Formula, Symmetry, Case, Method, Lowest empty d level relative to the conduction band minimum (G0W0 on top of r²SCAN) [eV]
BaMnTeO6, #149, start: r²SCAN, spin-polarised G0W0 from r2SCAN, 0.00